Simulation summary

Ba$_{2}$Y$_{2}$Mn$_{4}$O$_{11}$ [Cmmm]; r2SCAN+U shifted to the HSE06 gap; refractive index at 589 nm for light polarized along a 2.49; refractive index at 589 nm for light polarized along b 2.29; c-axis refractive index at 589 nm 2.27